DFT results

crystal  symmetry  case  functional  remark  result
Sc6O5  C2/m  -  DFT (r2SCAN)  -  luminous transmittance T_lum for a 10 nm thin film 46 %; hyperbolic spectral bandwidth Δ(ħω) 0.00 eV; avg. Im ε_inter for λ from 800 to 2500 nm 46
Ag2Cu3F8  C2/m  -  hybrid DFT (HSE06)  -  largest sphere-integrated Cu moment magnitude 0.83 Bohr magnetons
WIr  P4/mmm  -  hybrid DFT (HSE06)  doubtful: it includes the strain energy of another functional's geometry  formation energy from the elements -0.34 eV atom⁻¹
P2_1/m HfTe3(001) on a Pmc2_1 AlInN2(100) [wurtzite (11-20)] substrate  -  -  r²SCAN+rVV10  this method failed a lab check: work of separation  work per unit area to separate the interface into two free surfaces 0.54 J m-2
TaMo3CN  Imm2  -  HSEsol+SOC  -  D(E) averaged from about 0.2 eV below to about 0.2 eV above EF 0.280 states/eV per atom
EuSbBS4  Pnma  -  DFT (r2SCAN)  -  magnitude of the Sb quadrupole coupling constant 376 MHz; frequency of the uppermost Sb NQR line 109 MHz; principal EFG component Vzz at the B site 2.45 ×10²¹ V/m²; electric field gradient asymmetry η at the boron nucleus 0.04; magnitude of the B quadrupole coupling constant 2.40 MHz; frequency of the uppermost B NQR line 1.20 MHz
LaPd2SnAs  P4/nmm  -  DFT (r2SCAN)  -  ε2^inter(0.5 eV) 50; ε2^inter(0.75 eV) 42; ε2^inter(1 eV) 31; ε2^inter(1.25 eV) 25; ε2^inter(1.5 eV) 16; ε2^inter(2 eV) 14
CaLa2Ir  R-3m  -  DFT (PBEsol)  -  formation energy from the elements -0.36 eV atom⁻¹
ordered AuSe0.5S0.5  Cm  -  r²SCAN with spin–orbit coupling  The undoped crystal's own electrons and holes change the coefficient by 10 μV/K or more up to 10¹⁸ per cm³ at 300 K, up to 10¹⁹ at 600 K and up to 10²⁰ at 900 K, and the second set's often at heavier doping and lower temperature too. Those values, of which some even have their sign reversed, hang on the gap, and on giving electrons and holes the same relaxation time. r2SCAN usually makes a gap too narrow. HSE06 gives these bands a gap of 0.55 eV  S (undoped, third-best conducting axis, 300 K) 295 μV/K; S (undoped, third-best conducting axis, 600 K) 157 μV/K; S (undoped, third-best conducting axis, 900 K) 106 μV/K
Mg5Pd4Al4  I4/m  -  DFT (r2SCAN)  -  real part of the dielectric constant at a wavelength of 633 nm -13; ε″(633 nm) 17
amorphous silicon boron zirconium oxide (Si0.77B0.12Zr0.11O1.94)  -  -  r²SCAN+rVV10  a learned potential made the glass  Cahill minimum lattice thermal conductivity at 300 K 0.97 W/mK; Cahill-Pohl minimum thermal conductivity at high temperature 1.1 W/mK; vL 5.42 km s⁻¹; shear wave velocity 3.14 km s⁻¹
CaNi2TeO6  R3  600 K  r²SCAN+U  -  lattice thermal conductivity 3.7 W/mK; lattice thermal conductivity κ_pure of isotopically pure material 3.7 W/mK; phonon thermal conductivity for a grain size of 100 nm 2.8 W/mK; phonon thermal diffusivity 1.1 mm²/s; CV 3.35 MJ/(m³ K); anharmonic phonon linewidth as a percentage of phonon frequency (weighted by heat capacity) 3.9
Ni11Ge2Te4  P4mm  -  r²SCAN+rVV10  -  Ni 3d PDOS at EF (states/eV/Ni atom) 0.54; Ge 4s PDOS at EF (states/eV/Ge atom) 0.014; Ge 4p PDOS at EF (states/eV/Ge atom) 0.25; Te 5s PDOS at EF (states/eV/Te atom) 0.013; Te 5p PDOS at EF (states/eV/Te atom) 0.41
KTiCd5  P1  -  DFT (r2SCAN)  -  net magnetization 0.00 μB/atom
aluminum nitride  F-43m  600 K  DFT (r2SCAN)  -  frequency below which phonons contribute 50% of κL 246 1/cm; frequency below which phonons contribute 90% of κL 440 1/cm
Ta4Nb4Ru  I4/mmm  -  DFT (r2SCAN)  -  optical reflectivity R at 450 nm 56 %; optical reflectivity R at 550 nm 61 %; optical reflectivity R at 633 nm 58 %; optical reflectivity R at 650 nm 58 %